crystal; space group; functional; formation energy [eV per atom]
ordered In0.625Ga0.375Sb0.5As0.5; R3m; DFT-PBEsol; -0.11
PbAgNa2Cl8; P-1; r²SCAN+rVV10; -1.20